SrAs2O6 [P-31m] by r²SCAN+rVV10 => total magnetic moment per formula unit 0.00 μB
Cu2CdSiSeS3 [Cm] by HSE06 => total spin moment per formula unit 0.00 μB
RbZr2F9 [P-3m1] by PBE => magnetic moment 0.00 μB/formula unit
PuGa [P4/mmm] by WC (remark: not the ground state) => total spin moment 5.29 μB/formula unit
CuMnP [P4/nmm] by r2SCAN => magnetic moment 0.00 μB per formula unit
Mg2Fe2ZrTi(PO4)6 [R3] by r²SCAN+U => net magnetic moment 0.00 μB/formula unit
La2MnPdSi2 [P2_1/c] by PBE => total spin moment 0.00 μB/formula unit
LiFeGeO4 [R3] by r²SCAN+U => total spin moment 0.00 μB/formula unit
CsI2F3 [Cmcm] by r²SCAN+rVV10 => net moment 0.00 μB per formula unit
Ca3Cu3ZnGa [Cmc2_1] by PBE => total magnetic moment 0.00 μB per formula unit
NaTeF5 [Pnma] by r2SCAN => net moment 0.00 μB/formula unit
Na6MgAl4SnO12 [C2] by r2SCAN => total magnetic moment 0.00 μB/formula unit